According to HSE06, a (110)-oriented surface of pinchite (Hg5O4Cl2) (terminated by Cl over a half-occupied layer of Hg, 2 O, Hg and Hg3O2, from the bulk band edges) has an E_vac − E_CBM of 6.52 eV.
At the r2SCAN+rVV10 shifted to the HSE06 gap level, BaCa2MgTe4 in Cmcm, #63 shows a calculated blueshift of the absorption onset from the bandgap of 0.77 eV, a lowest photon energy with direct absorption coefficient α_dir ≥ 10 μm⁻¹ of 3.61 eV, an α_dir(589 nm) of 0.00 per μm and an ideal solar cell efficiency for a 0.5 μm thick absorber with direct absorption only of 7.2 %.
At the r2SCAN level, Ba4Ag3Te in Pm, #6 shows a C44 of 14.1 GPa, a C55 of 8.4 GPa, a C66 of 13.5 GPa, a C15 of -3.4 GPa, a C25 of 2.3 GPa and a C35 of 4.0 GPa.
According to PBEsol, Mg5CdS2Se4 in P1, #1 has a harmonic mean of the directional hole effective masses of 0.503 mₑ.
At the r2SCAN+rVV10 level, C18H15FN2O2 in P-1, #2 shows an electron effective mass along a direction 18° from [1−1−1] of 5.2 mₑ, an electron effective mass along a direction 21° from [101] of 9.3 mₑ and an electron effective mass at 17° from the b axis of 21 mₑ.
At the TASK level, B3 MgSe (+1% isotropic strain within the (110) plane) shows a calculated minimum direct band gap of 4.967 eV. In the lab, unstrained MgSe (zinc blende, F-43m) shows a band gap of 4.05 eV (300 K).
According to r2SCAN+U, CrV3O6 in P1, #1 has a calculated band gap E_g of 1.12 eV.
According to HSE06 with spin–orbit coupling, negative charge carriers (e⁻) in CaAg2SnS4 in I-42m, #121 has a (S²σ/τ)_max at T = 300 K of 2.1 ×10¹⁰ W/(m K² s), a (S²σ/τ)_max at T = 600 K of 5.6 ×10¹⁰ W/(m K² s) and a (S²σ/τ)_max at T = 900 K of 9.8 ×10¹⁰ W/(m K² s).